Computed values

Formula & Space group & Theory & ΔHf [eV per atom] \\
\hline
Ag2SrGeSe2S2 & C2 & r2SCAN & -0.83 \\